r2SCAN with spin–orbit coupling gives KFr2SbBr6 (Fm-3m) an energy separation of the spin-split valence bands of 0.00 meV, a valence-band linear Rashba/Dresselhaus spin-splitting coefficient of 0.00 eV Å, a conduction-electron spin splitting of 0.00 meV and a spin-splitting parameter α of the conduction band of 0.00 eV Å.
r²SCAN gives Ba4O3F2 (C2/m) a hole Fröhlich parameter αh of 12.2 and an average LO phonon energy of 44 meV.
r²SCAN gives half-Heusler IrZrAs a density of 10.37 g/cc and an E_coh per atom of 6.29 eV per atom.
r²SCAN predicts that Ca2SrF6 (I4/mmm) has a magnetic moment of 0.00 μB/atom.
r2SCAN+rVV10 gives BaSb (P-6m2) a bulk modulus K of 30 GPa.
r2SCAN+rVV10 with HSE06 band edges predicts that F on Te's site in La2MgZnTe5 (Cmc21) (site 4a at 0 0.29 0.02, in the growth that favours it most) (remark: further charges may be stable) has a ΔEf(q = +1) with the Fermi energy at the VBM of 0.48 eV and a ΔEf(q = 0) with the Fermi energy at the VBM of 1.82 eV.
r²SCAN predicts that CuBaF6 (P-1) has an E(VB) − E(VB−1) in the spin channel of the valence-band maximum of 0.36 eV.
r2SCAN+rVV10 with HSE06 band edges predicts that I-42d ZnSiAs2(110) on P-4m2 Ga2AsP(100) [zincblende (110)] (remark: not checked against measurements) has a band offset VBM(ZnSiAs2) − VBM(Ga2AsP) of 0.04 eV and a band offset CBM(ZnSiAs2) − CBM(Ga2AsP) of -0.02 eV.
PET-OMat-S (machine-learned potential) predicts that GaCu6Hf (P4/mmm) has a lowest zone-centre optic mode frequency (negative when imaginary) of 82.87 1/cm.
HSE predicts that SnHgCu2TeSe3 (Cm) (remark: doubtful: it includes the strain energy of another functional's geometry) has an enthalpy of formation of -0.35 eV per atom.
r²SCAN predicts that GdLiSe2 (I4_1/amd) has a mean atomic volume of 24.0 Å³/atom.
HSE predicts that Sr_Ag in AgMoO6P (P2_1/c) (on the 4e position, fractional coordinates 0.08, 0.21, 0.13) (remark: further charges may be stable) has a (+/0) CTL above the VBM of 2.63 eV and a (+/0) CTL below the CBM of 0.73 eV.
PET-OMAD-S (machine-learned potential) predicts that Pt3ScLu2Li3Si3 (Imm2) has an enthalpy of formation of -0.86 eV per atom.
r2SCAN+rVV10 predicts that amorphous GeAsTeS (atomic ratio Ge:As:Te:S = 18:5:40:37) (remark: a learned potential made the glass; the alloy has partly unmixed) has a density of 4.24 g/cc.
PET-OMat-S (machine-learned potential) predicts that ordered Sn0.2Ge0.1Si0.7 (Imm2) (remark: without LO-TO splitting) has an ω_max(Γ) of 459 1/cm.
HSE06 with spin–orbit coupling predicts that a Si0.09375Ge0.90625/Hg0.25Zn0.5Cd0.25S heterostructure grown on GaAs(110) (remark: this method failed a lab check: barrier for electrons) has a band offset CBM(Hg0.25Zn0.5Cd0.25S) − CBM(Si0.09375Ge0.90625) of -0.507 eV.
r2SCAN+rVV10 predicts that ThAgTlCl6 (P-31c) has a mean atomic volume of 31.8 Å³/atom.
r²SCAN predicts that the (10-10) surface of Sc4AgZn3 (R-3m) has a work function Φ of 3.51 eV.
r²SCAN gives ordered Sr0.25Ca0.75Mg2 (R3m) a modulus of rigidity (G) of 20.8 GPa, an elastic modulus of 50.8 GPa, a Poisson's ratio ν of 0.22, a density of 1.91 g/cc, a bulk modulus of 30.3 GPa and a universal anisotropic index of 0.44.
r²SCAN predicts that GaCu6PtBa2 (R-3m) has a bulk modulus K of 74 GPa.
HSE gives a neutral Cr-on-Sc antisite in ScVCr2O6 (R3) (40-atom cell, from the pure elements) a formation energy of 3.39 eV.
r²SCAN predicts that La3SiN4F (Pnma) has a stiffness coefficient c44 of 82.2 GPa, a stiffness coefficient c55 of 70.6 GPa and a stiffness coefficient c66 of 60.3 GPa.
HSE gives the Zn_Ga-S_As associate in CuAu-I ordered In0.5Ga0.5As (ordered alloy phase) an association energy (p-type limit, EF = Ev, energy released on pairing) of 0.53 eV, an association energy (EF = Ev + Eg/2, energy released on pairing) of 0.53 eV, an association energy (n-type limit, EF = Ec, energy released on pairing) of 0.53 eV and an association energy (neutral defects, energy released on pairing) of 1.15 eV.
r²SCAN gives IrCoLaP2 (I-4m2) an average net Bader charge per La atom of 1.52 e, an average net Bader charge per Co atom of 0.24 e, an average net Bader charge per Ir atom of -0.61 e and an average net Bader charge per P atom of -0.58 e.